compound, space group, functional, remark, result
HfAsSe, Immm, r2SCAN+D4, -, conventional cell volume 239.9 Å³; number of atoms in the cell 12
HfFe2, Fd-3m, r2SCAN, -, volume of the conventional unit cell (24 atoms) 345.1 Å³
CrAlCl6, R-3, r2SCAN, -, "volume of the unit cell (hexagonal axes, 24 atoms) 492.1 Å³"
VO2F, P1, r2SCAN, -, conventional cell volume 193.4 Å³; number of formula units Z 4
YCr2Si2, I4/mmm, PET-OMat-S (machine-learned potential), -, volume of the unit cell 161.0 Å³; number of formula units Z 2; volume per atom 16.10 Å³
Pd3Hg, P6_3/mmc, LDA, -, volume of the conventional unit cell 122.0 Å³; number of formula units Z 2
Cs2LiInCl6, P4/mmm, PET-OMat-S (machine-learned potential), -, unit cell volume (Z = 1) 306.2 Å³; volume per atom 30.62 Å³
NaCl-type LaO, -, PBEsol, -, unit cell volume (Z = 4) 132.2 Å³; volume per atom 16.52 Å³
half-Heusler TiCoSb, -, r2SCAN+rVV10, -, conventional cell volume 199.4 Å³; number of formula units Z 4
Ti4Fe3CoSb4, P-43m, r2SCAN, -, volume of the unit cell 211.0 Å³; number of atoms in the cell 12; volume per atom 17.58 Å³
SbCl5, P6_3/mmc, LDA, -, volume of the unit cell (12 atoms) 336.6 Å³
Fe6PdInN2, Fm-3m, r2SCAN, -, conventional cell volume 466.0 Å³; number of atoms in the cell 40
Pt5PdGe2Si, Amm2, r2SCAN, -, unit cell volume (Z = 2) 271.0 Å³
SnP2O6, R-3, r2SCAN, -, unit cell volume (hexagonal axes) 358.6 Å³; number of atoms in the cell 27
Ca4Mg3Ag2Cd3As8, P3m1, r2SCAN, -, unit-cell volume 466.6 Å³; number of formula units Z 1; volume per atom 23.33 Å³
Mg2Pb2SSeTe2, P4mm, rev-vdW-DF2, -, unit-cell volume 223.2 Å³; number of formula units Z 1
vacancy-ordered double perovskite Rb2PtCl6, -, r2SCAN, -, conventional cell volume 996.1 Å³; number of atoms in the cell 36
In2AlBP4, Amm2, PET-OMat-S (machine-learned potential), -, cell volume V (Z = 2) 332.4 Å³
KF, Fm-3m, PBE, -, unit cell volume 159.2 Å³; number of formula units Z 4
LiReO4, I-4, mBEEF, doubtful, cell volume (12 atoms) 293.4 Å³
Heusler MnCo2Sb, Fm-3m, PBEsol, -, volume of the conventional unit cell (Z = 4) 208.6 Å³
In2B3Al3N8, Pm, PET-OMat-S (machine-learned potential), -, unit-cell volume (16 atoms) 160.2 Å³
anatase-type SnO2, -, rigid-ion Morse (force field), -, volume of the unit cell 158.7 Å³; number of formula units Z 4
CsRbSr2I6, P4/mmm, PET-OMat-S+D3(BJ) (machine-learned potential), -, unit cell volume 514.7 Å³; number of formula units Z 1